Calculated properties

| compound | space group | system | functional | mean nearest-neighbor Pb–Te bond distance [Å] | mean nearest-neighbor Ca–Te bond distance [Å] |
|---|---|---|---|---|---|
| Pb0.486Ca0.514Te | Fm-3m | random alloy | r2SCAN+rVV10 | 3.24 | 3.19 |